Computed values

## SnBa$_2$(101) slab (Pnma), outermost layer BaSn, subsurface Ba, from the bulk band edges
HSE06 results
conduction band minimum below the vacuum level: 2.29 eV

## calcium metaniobate(100) slab (Pbcn), outermost layer a half layer of Ca, subsurface O, from the bulk band edges
HSE06 results
conduction band minimum below the vacuum level: -0.65 eV

## PdNiZnF$_6$(10$\bar{1}$0) slab (P$\bar{3}$1c), outermost layer ZnF$_2$ (out of ZnNiF$_4$), subsurface NiF$_2$ (out of ZnNiF$_4$) and Pd$_2$F$_4$, from the bulk band edges
r2SCAN+U results
conduction band minimum below the vacuum level: 4.51 eV

## protactinium pentachloride(110) slab (C2/c), outermost layer Cl, subsurface Cl and Cl, from the bulk band edges
r2SCAN+rVV10 results
conduction band minimum below the vacuum level: 5.67 eV

## AlInBaF$_6$(11$\bar{2}$0) slab (P3m1), outermost layer 2 F, subsurface BaInAlF$_2$, from the bulk band edges
HSE06 results
conduction band minimum below the vacuum level: 1.08 eV

## Ba$_2$As$_2$S$_5$(210) slab (Pca2$_1$), outermost layer Ba (out of Ba$_4$S$_2$), subsurface S, S (out of AsS$_3$), a half layer of S, AsS$_2$ (out of AsS$_3$), AsS$_2$, Ba$_3$S$_2$ (out of Ba$_4$S$_2$) and As, from the bulk band edges
r2SCAN+rVV10 results
conduction band minimum below the vacuum level: 3.23 eV

## MgGa2SiN4 (I-42m), (101) surface, ending in half a plane of Mg over N, from the bulk band edges
HSE06 results
conduction band minimum below the vacuum level: 1.88 eV

## MoIn$_2$O$_6$(101) slab (P4$_2$/mnm), outermost layer InO, subsurface O, from the bulk band edges
HSE06 results
conduction band minimum below the vacuum level: 5.91 eV